DFT-HSE06 gives Li4CuBr5 (space group R3m) (+2% uniaxial strain along [11-20]) a unit-cell edge length c of 50.26 angstrom, a crystallographic density Dx of 3.280 g cm⁻³, a nearest-neighbor distance averaged over all atoms of 2.518 angstrom, a min. Cu–1NN distance of 2.489 angstrom, a distance from Cu to its farthest first-shell neighbor of 2.511 angstrom and a mean transverse strain ε_trans of -0.715 %. DFT-r2SCAN gives indium at the gold position (8-fold site) in tetragonal Zr4NbAu3 (space group P4/mmm, No. 123) (substituted fraction x = 1/12) (remark: doubtful) a unit-cell edge length c of 14.60 angstrom.